According to r2SCAN+rVV10, Cu<sub>2</sub>Cd<sub>3</sub>Br<sub>8</sub> (C2/m) has a volume of the unit cell of 693.9 Å³, a number of formula units Z of 2 and a volume per atom of 26.69 Å³.
According to r2SCAN meta-GGA, SrCdB<sub>8</sub>O<sub>14</sub> (Pmn2<sub>1</sub>) has a conventional cell volume of 394.6 Å³ and a number of formula units Z of 2.